Calculated properties

MgS (space group F-43m) was studied in DFT-HSE06, where its unit cell volume (Z = 4) equals 181.6 Å³.

PbGeClF3 (space group No. 156) was studied in r2SCAN+rVV10, where its unit cell volume equals 112.0 Å³ and its number of formula units Z equals 1.

Within DFT-r2SCAN, Pb2HfTiO6 (space group No. 99) is found to have a unit cell volume of 134.5 Å³ and a number of atoms in the cell of 10.

Within PET-OMAD-S (machine-learned potential), CsKInBi (space group R3m) is found to have a unit cell volume (hexagonal axes) of 508.6 Å³, a number of formula units Z of 3 and a volume per atom of 42.38 Å³.